Within DFT-r2SCAN, KBaSbO₄ (I4mm, tetragonal) is found to have a formation enthalpy of -2.18 eV atom⁻¹.
Within DFT-r2SCAN, TaNi₃Pt₄ (I4/mmm, tetragonal) is found to have a formation enthalpy of -0.40 eV atom⁻¹.
BaCaLi₂P₂ (P3̄m1, trigonal) was studied in DFT-PBEsol, where its formation enthalpy equals -1.00 eV atom⁻¹.
GaSnBi (I4mm, tetragonal) was studied in r²SCAN+rVV10, where its formation enthalpy equals 0.18 eV atom⁻¹.
Within DFT-r2SCAN, Bi12NiO20 (I23) is found to have a formation enthalpy of -1.23 eV atom⁻¹.
Within DFT-r2SCAN, GaZr₄N₃ (P6₃/mmc, hexagonal) is found to have a formation enthalpy of -1.61 eV atom⁻¹.
Within PET-MAD-S 1.6+D3(BJ) (machine-learned potential), AgInCl₄ (I4̄, tetragonal) is found to have a formation enthalpy of -1.11 eV atom⁻¹.
Cs₂Na₂ZrS₃Se (P1, triclinic) was studied in AM05, where its formation enthalpy equals -1.29 eV atom⁻¹.
Within PET-OMAD-S (machine-learned potential), In₂GaBN₄ (I4̄2m, tetragonal) is found to have a formation enthalpy of -0.23 eV atom⁻¹.
C15 LuAl₂ was studied in DFT-PBE, where its formation enthalpy equals -0.48 eV atom⁻¹.
Within DFT-r2SCAN, La₂MgCo (P4/mmm, tetragonal) is found to have a formation enthalpy of -0.04 eV atom⁻¹.
Zr₃Co₂Sn₃ (Cmcm, orthorhombic) was studied in DFT-r2SCAN, where its formation enthalpy equals -0.40 eV atom⁻¹.